Task: estimate the r²SCAN+rVV10 result for LuCmTe<sub>3</sub> (Cmcm, No. 63).
Answer: formation enthalpy -1.54 eV per atom

Q: What does r²SCAN+U give for the (10-11) surface of hexagonal FeInO3 (P63/mmc) (ending in half a plane of In over 2 O)?
A: The onset of empty surface states below the bulk CB edge is 0.55 eV and the tensile surface stress τ averaged over in-plane directions is 1.0 N/m.

Q: What does r²SCAN+U give for Rb<sub>2</sub>MoF<sub>7</sub> (Pmn2<sub>1</sub>, No. 31)?
A: The convex hull distance ΔE<sub>hull</sub> is 0.0 meV per atom and the density ρ is 3.66 g/cm³.

Q: What does r2SCAN give for Y<sub>3</sub>Rh<sub>2</sub>IrZn<sub>3</sub> (P-62m, No. 189)?
A: The CIELAB lightness L* is 80, the a* coordinate in CIELAB color space is 0.00, the CIELAB b* is 0.00 and the C* is 1.

Task: estimate the r2SCAN result for LaTa<sub>2</sub>N<sub>4</sub> (Cmcm, No. 63).
Answer: ω<sub>p</sub> 2.88 eV, √⟨v_F²⟩ 4.55 ×10⁵ m/s, ρ·λ 30.0 ×10⁻¹⁶ Ω m², min. plasma freq. 1.35 eV, largest principal value of ω<sub>p</sub> 4.37 eV and resistivity × MFP along the best axis 14.8 ×10⁻¹⁶ Ω m²

Task: estimate the LDA result for CsAg<sub>2</sub>YCl<sub>6</sub> (R-3, No. 148).
Answer: calculated bandgap 2.86 eV

Task: estimate the r2SCAN result for YZr<sub>4</sub>Ru<sub>5</sub> (P4/mmm, No. 123).
Answer: 4d-projected electron count per Y site in the occupied bands 2.1, Y 4d-band center vs. E<sub>F</sub> (occupied states) -2.18 eV, 4d-projected electron count per Zr site in the occupied bands 2.9, Zr 4d-band center vs. E<sub>F</sub> (occupied states) -2.74 eV, 4d-projected electron count per Ru site in the occupied bands 7.4 and Ru 4d-band center vs. E<sub>F</sub> (occupied states) -2.42 eV

Task: estimate the r2SCAN result for NaTlO<sub>2</sub> (R-3m, No. 166).
Answer: d<sub>NN</sub>(Tl–O) 2.30 Å and d<sub>NN</sub>(Na–O) 2.45 Å